| Formula | Space group | Method | Formation energy per atom [eV per atom] |
|---|---|---|---|
| In2Ti2O7 | Fd-3m, no. 227 | r2SCANh | -2.57 |